DFT results

Formula  Space group  Theory  CIELAB lightness  a* coordinate in CIELAB color space  b*  C*
Nb<sub>2</sub>V<sub>3</sub>Mo<sub>3</sub>  Immm  DFT-r2SCAN  83  -1  4  4
CaMgIr  Pnma  DFT-r2SCAN  78  1  2  2
La<sub>2</sub>Pd<sub>8</sub>As  Amm2  DFT-r2SCAN  80  1  4  4
Ta<sub>5</sub>Au  Cmmm  DFT-r2SCAN  80  1  4  4
La2IrCu  P21/m  DFT-r2SCAN  75  0.00  -1  1
LaTiPt<sub>2</sub>Al  I-4m2  DFT-r2SCAN  78  1  0.00  1
Sr<sub>3</sub>Rh<sub>3</sub>Sn  Cmcm  DFT-r2SCAN  77  0.00  7  7
La2Pd3InAl4  P-4m2  DFT-r2SCAN  79  -3  5  6
LaPdAu  Cmcm  DFT-r2SCAN  72  0.00  7  7
Y<sub>5</sub>AgAl<sub>2</sub>  I4/mcm  DFT-r2SCAN  79  5  14  15
Tl<sub>4</sub>TeSe<sub>4</sub>  C2/m  r²SCAN+rVV10  78  0.00  -4  4
W<sub>12</sub>SiB<sub>6</sub>  Im-3  DFT-r2SCAN  78  0.00  2  2
Ca2LaAg6  P6/mmm  DFT-r2SCAN  85  1  8  8
ScTiCu4Zn2  P4/mmm  DFT-r2SCAN  71  3  4  5
BiPdF<sub>6</sub>  Fm-3m  DFT-r2SCAN  37  -3  -18  18
La<sub>3</sub>Ni<sub>4</sub>Zn<sub>4</sub>  Immm  DFT-r2SCAN  82  0.00  2  2
LaY<sub>2</sub>AcSe<sub>4</sub>  P2/m  r²SCAN+rVV10  74  2  50  50
Sc<sub>6</sub>Pd<sub>2</sub>In  Immm  DFT-r2SCAN  78  1  8  8
Y2TiPt3Al4  P-4m2  DFT-r2SCAN  80  -1  10  10
Ca<sub>2</sub>Rh<sub>3</sub>PtSn<sub>4</sub>  P-4m2  DFT-r2SCAN  78  3  9  9
Fe2RuSi  F-43m  DFT-r2SCAN  83  -4  12  13
NbV<sub>6</sub>W<sub>5</sub>  Immm  DFT-r2SCAN  80  0.00  1  1
Ca<sub>2</sub>Pd<sub>2</sub>Pt<sub>2</sub>As<sub>3</sub>  I-4m2  DFT-r2SCAN  73  3  2  3
FeCoB<sub>2</sub>  Pmn2<sub>1</sub>  DFT-r2SCAN  79  -1  7  7
Sc<sub>4</sub>Rh<sub>2</sub>PtAu  R-3m  DFT-r2SCAN  73  12  23  26
Ca<sub>2</sub>Au<sub>2</sub>ZnIn<sub>3</sub>  Cm  DFT-r2SCAN  80  0.00  -4  4
V<sub>4</sub>Mn<sub>3</sub>Fe  Pmmm  DFT-r2SCAN  75  1  0.00  1
Hf3Ga2Al4  C2/m  DFT-r2SCAN  78  -1  1  1
SrAu4Si  Cmcm  DFT-r2SCAN  84  1  6  6
YSc3  Imm2  DFT-r2SCAN  79  0.00  -3  3
Mg2Pd5As  Pbam  DFT-r2SCAN  82  -3  4  5
Ac<sub>2</sub>Au<sub>3</sub>Al<sub>4</sub>Sn  P-4m2  DFT-r2SCAN  77  0.00  -1  1